Simulation summary

With DFT-PBEsol, we obtain for CsKAgInCl6 (space group I-4m2) a volume of the conventional unit cell (Z = 2) of 550.2 Å³ and a volume per atom of 27.51 Å³.
With DFT-r2SCAN, we obtain for tetragonal Ga9Ir2Ru3Gd2 (space group I4/mmm) a volume of the conventional unit cell of 512.3 Å³ and a number of formula units Z of 2.